Simulation summary

HfLiNaF6 [P-31c]
functional: r2SCAN
E_hull: 35 meV atom⁻¹
cohesive energy of the solid: 5.24 eV per atom
calculated density: 4.56 g/cc
formation energy with SOC: -3.651 eV per atom